Computed values

minium (red lead); PBEsol; volume of the conventional unit cell 520.5 Å³; number of formula units Z 4
stannite-type silver zinc tin sulfide; PBEsol; unit cell volume (16 atoms) 356.3 Å³
monoclinic double perovskite NbYbSr<sub>2</sub>O<sub>6</sub>; BLYP; conventional cell volume (20 atoms) 291.4 Å³; volume per atom 14.57 Å³
NiAu3 [P4/mmm]; PBEsol; cell volume 61.28 Å³; number of formula units Z 1